{"compound": "CrB-type GaSc", "method": "derived from the RPA on formation and cohesion (on r2SCAN's orbitals)", "RPA-calculated compound formation energy ΔEf per Ga [eV]": -1.27}